DFT results

HSE06 gives Zr2N2Po (space group P63/mmc) a theoretical bandgap energy of 0.0 eV.
HSE06 predicts that Ga₂Al₃N₄P (space group #119) has a theoretical bandgap energy of 0.8 eV.
OFR2 predicts that the Nb-Pd compound Nb₂Pd (space group #69) has a theoretical bandgap energy of 0.0 eV.
r²SCAN predicts that Ac2O3 (space group Cmcm) has a theoretical bandgap energy of 3.9 eV.
HSE06 predicts that Ag₂BeGeO₄ (space group #82) has a theoretical bandgap energy of 2.2 eV.
HSE06 gives cesium potassium plutonium iodide (CsK₂PuI₆) (space group #146) a theoretical bandgap energy of 3.0 eV.
HSE06 gives Cs₂Ag₂Ni(SCN)₆·2H₂O (space group #14) a theoretical bandgap energy of 4.4 eV.
r²SCAN predicts that copper tin antimonide (CuSn₂Sb₃) (space group #8) (biaxial ε∥ = -0.5%, (001) plane) has a theoretical bandgap energy of 0.0 eV.
HSE12 gives the Au-Al compound Au₂Al (space group #62) a theoretical bandgap energy of 0.0 eV. In experiments on Au2Al (phase not stated), the band gap is 0 eV (metallic, no gap).
r²SCAN gives the Y-Pt-Ga compound YPt₄Ga₆ (space group #187) a theoretical bandgap energy of 0.0 eV.
HSE06 gives Ti₃VC₂N₂ (space group #166) a theoretical bandgap energy of 0.0 eV.
r²SCAN gives copper zinc selenide (CuZnSe₂) (space group #8) a theoretical bandgap energy of 0.0 eV.
GW (G₀W₀@HSE06) gives half-Heusler ZrNiGe (space group #216) a theoretical bandgap energy of 1.4 eV.
HSE06 gives Pb₃Si₅Ge₈ (space group #160) a theoretical bandgap energy of 0.0 eV.
r²SCAN gives cerium thorium nickel germanide (CeThNi₂Ge₂) (space group #164) a theoretical bandgap energy of 0.0 eV.
HSE06 gives the Nb-V-Au compound NbV₂Au₃ (space group #123) a theoretical bandgap energy of 0.0 eV.
HSE06+D3 predicts that La₂H₂ClI₃ (space group #156) (constrained to the Y₂H₂ClI₃ lattice) has a theoretical bandgap energy of 3.7 eV.
HSE12 gives the Re-Ir compound Re₃Ir (space group #221) a theoretical bandgap energy of 0.0 eV.
HSE06 gives WSn3S4Se4 (space group R3m) a theoretical bandgap energy of 0.0 eV.
HSE06 predicts that cesium manganese iron bromide (CsMnFe₂Br₈) (space group #8) has a theoretical bandgap energy of 1.5 eV.
r2SCAN+rVV10 gives NiGe (space group C2/m) (+0.5% biaxial strain in the (001) plane) a theoretical bandgap energy of 0.0 eV.
HSE06 gives TlCrGeTe₃ (space group #11) a theoretical bandgap energy of 0.1 eV.
r²SCAN gives magnesium vanadium nitride (MgVN₂) (space group #166) a theoretical bandgap energy of 0.0 eV.
HSE06 predicts that C₄H₁₇N₈O₄PS₂ (space group #2) has a theoretical bandgap energy of 4.2 eV.